Simulation summary

When Al replacing Si in Ge5Si (P31m) (substitution level 1/6) is calculated with BLYP (remark: doubtful: it includes the strain energy of another functional's geometry), the energy of substitution is -0.38 eV.
When Ag replacing Al in B2 nickel monoaluminide (substitution level 1/16) is calculated with AM05 (remark: doubtful: it includes the strain energy of another functional's geometry), the energy of substitution is 1.69 eV.
We ran PBEsol on O substituting for N (site 2 of 4) in ZrTi2N3 (P-3m1) (1 in 24) and found that its energy of substitution is -1.64 eV.
When Ga replacing Sn (6-fold site) in YV6Sn6 (P6/mmm) (substitution level 1/18) is calculated with LDA (remark: doubtful: it includes the strain energy of another functional's geometry), the energy of substitution is -0.14 eV.
When Se replacing O (site 4 of 8) in HfNb2TiO8 (Pm) (substitution level 1/16) is calculated with SOGGA11 (remark: doubtful: it includes the strain energy of another functional's geometry), the energy of substitution is 3.58 eV.
When Nb replacing Zr in ordered ZrBr2.5Cl0.5 (Amm2) (substitution level 1/8) is calculated with SevenNet-l3i5+D3(BJ) (machine-learned potential), the energy of substitution is 2.01 eV.
We ran HSE06 on Sn replacing In in Np2Ni2In (P4/mbm) (substitution level 1/6) (remark: not the ground state; doubtful: it includes the strain energy of another functional's geometry) and found that its energy of substitution is -0.94 eV.
We ran r2SCAN+SOC on Pb replacing Ta in hexagonal ditantalum nitride (P-31m) (substitution level 1/18) (remark: doubtful: it includes the strain energy of another functional's geometry) and found that its energy of substitution is 5.05 eV.